DFT results

r2SCAN meta-GGA gives Ga4Ir2Mn (R-3m) a reflectivity at 450 nm of 41 %, a reflectivity at 550 nm of 50 %, a reflectivity at 633 nm of 58 % and a reflectivity at 650 nm of 59 %.
r2SCAN meta-GGA gives AgLaOS (P4bm) an energy above the ground-state hull of 0.0 meV atom⁻¹, an atomisation energy per atom of 5.38 eV atom⁻¹ and a theoretical density of 6.44 g/cm^3. When AgLaOS (P4/nmm) is measured, the density is 6.3 g/cm³ (directly measured, not from X-ray cell, measured density).
r2SCAN meta-GGA gives Mg6AgGa2 (C2/m) a N(EF) of 0.31 per eV per atom.
HSE06 hybrid DFT gives Ta2Ag3Cs6SbTe8Se4 (Fddd) a calculated smallest valence-to-conduction band separation at the same k-point of 0.71 eV and a calculated fundamental gap including spin–orbit effects of 0.67 eV.